DFT results

## Cu2 Ge1 Li1 (space group Fm3̄m), wavelength: 633, thickness: 10
GGA-PBEsol results
smallest principal plasma frequency ħω_p: 7.66 eV
second-largest principal plasma energy ħω_p as a fraction of the largest: 1
photon-energy span of the optically clear window above the lowest-lying plasmon mode: 0.00 eV
reflectance (633 nm): 31 %
Q_LSP (−ε′/ε″) at 633 nm: 0.42
lightness in CIE L*a*b* colour space: 61